Simulation summary

Formula  Symmetry  Functional  Oxidative stability limit versus lithium [V]  Reduction limit V_red (vs. Li) [V]  Qox (first step, Li extraction) [mAh/g]  First-step Li uptake capacity [mAh/g]
Li2PdCr2O8 (lithium palladium chromium oxide)  P-1, No. 2  r2SCAN  4.00  4.00  49  57